HSE06 predicts that Ba2SrH4Cl2 [I4/mmm, #139] has a computed bandgap of 3.69 eV. HSE06 predicts that C32H28Br2N8O2 [P-1] has a computed bandgap of 3.56 eV. r2SCAN predicts that Ca2PbGe2 [P4/mbm, #127] has a computed bandgap of 0.00 eV. HSE06 predicts that C13H17NO3 [P-1, #2] has a computed bandgap of 3.85 eV.